At the HSE level, monoclinic CrHO₈Se₃ (P2₁/c, No. 14) shows a computed electronic band gap of 4.70 eV.
According to GGA-PBEsol, tetragonal PZr₃ (P4₂/n, No. 86) has a resistivity ρa at T = 300 K of 190 μΩ-cm and a resistivity ρc at T = 300 K of 210 μΩ-cm.